{"compound": "LaNbO4", "space_group": "I41/a", "method": "vdW-DF", "unit cell volume (24 atoms) [Å³]": 361.3}
{"compound": "GeO4Sn", "space_group": "P21/c, no. 14", "method": "PBEsol", "unit cell volume (12 atoms) [Å³]": 118.7}
{"compound": "HfIr", "space_group": "Pmma, no. 51", "method": "r2SCAN+SOC", "unit cell volume (4 atoms) [Å³]": 69.58}
{"compound": "FK2O3P", "space_group": "Pnma, no. 62", "method": "PBEsol", "unit cell volume [Å³]": 454.1, "number of formula units Z": 4}
{"compound": "BrI2La", "space_group": "Cmcm, no. 63", "method": "r2SCAN+rVV10", "unit cell volume [Å³]": 592.0, "number of formula units Z": 4}
{"compound": "He2FeSiF6", "space_group": "I4/mmm", "method": "r2SCAN+U", "unit cell volume (Z = 2) [Å³]": 214.4}
{"compound": "TaNb5N6", "space_group": "R32", "method": "SevenNet-l3i5 (machine-learned potential)", "unit cell volume (hexagonal axes, 36 atoms) [Å³]": 398.9}
{"compound": "Na2Pb2S3", "space_group": "C2/m, no. 12", "method": "GAM", "unit cell volume [Å³]": 428.8, "number of formula units Z": 2}